Calculated properties

DFT (r2SCAN) predicts that Eu<sub>5</sub>Pd<sub>2</sub> (C2/c) has a calculated band gap of 0.00 eV.

DD-PBE0 predicts that Br<sub>3</sub>Cd (C2) has a calculated band gap of 4.39 eV.

hybrid DFT (HSE06) predicts that Ni3As2 (C2/m) has a calculated band gap of 0.00 eV.

DFT (r2SCAN) predicts that BaAg2SnS4 (I222) has a calculated band gap of 0.82 eV. As measured, it has a band gap of 1.77 eV (orthorhombic, single crystal).